## tetragonal Nb₂ReB₂ (space group P4/mbm, #127)
PBEsol results
electron-phonon-coupling-weighted log-average phonon energy: 28.1 meV
London magnetic penetration depth of the defect-free crystal: 51 nm
superconducting coherence length in the clean limit: 834 nm
electron–phonon coupling constant times mean square phonon energy: 566 meV²